Simulation summary

| Formula | Symmetry | Method | Result | expt. |
|---|---|---|---|---|
| CrSiTe3 | R-3 | r²SCAN+rVV10 | crystallographic density D_x 5.51 g/cm³; decomposition energy (negative if stable) -62 meV per atom; E_coh 3.54 eV per atom | density 5.621 g/cm³ (hexagonal, calculated from X-ray cell) |
| trigonal Hf2B3Cl | P-3m1, no. 164 | r²SCAN+rVV10 | crystallographic density D_x 9.52 g/cm³; decomposition energy (negative if stable) 44 meV per atom; E_coh 6.88 eV per atom; density of states at the Fermi level 0.11 per eV per atom | - |
| monoclinic Ag2Th2O5 | C2/m, no. 12 | r²SCAN+rVV10 | crystallographic density D_x 7.71 g/cm³; decomposition energy (negative if stable) 270 meV per atom; E_coh 6.31 eV per atom | - |
| orthorhombic Tl2Cu5O8 | Immm, no. 71 | r2SCAN meta-GGA | crystallographic density D_x 6.70 g/cm³; E_coh 3.73 eV per atom | - |
| cubic YPd2Sb | Fm-3m, no. 225 | r²SCAN+rVV10 | crystallographic density D_x 9.18 g/cm³; decomposition energy (negative if stable) 107 meV per atom; E_coh 4.91 eV per atom; density of states at the Fermi level 0.29 per eV per atom | - |
| rhombohedral H3B7O9 | R3, no. 146 | DFT (PBE) | crystallographic density D_x 0.71 g/cm³; decomposition energy (negative if stable) 42 meV per atom; E_coh 5.99 eV per atom | - |
| tetragonal Li3CuZn2In2 | I-4m2, no. 119 | r2SCAN meta-GGA | crystallographic density D_x 5.77 g/cm³; decomposition energy (negative if stable) 119 meV per atom; E_coh 2.21 eV per atom; density of states at the Fermi level 0.22 per eV per atom | - |
| hexagonal LaYPt2Si2 | P-6m2, no. 187 | r2SCAN meta-GGA | crystallographic density D_x 8.91 g/cm³; decomposition energy (negative if stable) 33 meV per atom; E_coh 6.03 eV per atom; density of states at the Fermi level 0.72 per eV per atom | - |
| monoclinic Pt7Ga3 | C2/m, no. 12 | DFT (PBE) | crystallographic density D_x 17.02 g/cm³; decomposition energy (negative if stable) 16 meV per atom; E_coh 5.14 eV per atom; density of states at the Fermi level 0.38 per eV per atom | - |
| rhombohedral LiVBr3 | R-3c, no. 167 | DFT (PBE) | crystallographic density D_x 4.02 g/cm³; decomposition energy (negative if stable) 107 meV per atom; E_coh 3.27 eV per atom | - |
| monoclinic KPdIrF7 | C2/c, no. 15 | r2SCAN meta-GGA | crystallographic density D_x 4.74 g/cm³; decomposition energy (negative if stable) 29 meV per atom; E_coh 3.73 eV per atom | - |
| tetragonal ZnMn3Te4 | I-42m, no. 121 | r2SCAN meta-GGA | crystallographic density D_x 5.00 g/cm³; E_coh 3.10 eV per atom | - |
| orthorhombic K2NiAs2 | Immm, no. 71 | DFT (PBE) | crystallographic density D_x 3.46 g/cm³; decomposition energy (negative if stable) 57 meV per atom; E_coh 2.86 eV per atom; density of states at the Fermi level 0.535 per eV per atom | - |
| cubic thorium(IV) selenide | Fm-3m, no. 225 | r²SCAN+rVV10 | crystallographic density D_x 7.68 g/cm³; decomposition energy (negative if stable) 34 meV per atom; E_coh 5.95 eV per atom | ThSe2 (PbCl2 type, Pnma): density 8.5 g/cm³ (X-ray density, X-ray diffraction) |
| tetragonal SiSb | P4/nmm, no. 129 | DFT (PBEsol) | crystallographic density D_x 5.81 g/cm³; density of states at the Fermi level 0.49 per eV per atom | - |
| Ca2BiH2 | I4/mmm | r2SCAN meta-GGA | crystallographic density D_x 4.93 g/cm³; decomposition energy (negative if stable) -48 meV per atom; E_coh 3.05 eV per atom; density of states at the Fermi level 0.12 per eV per atom | - |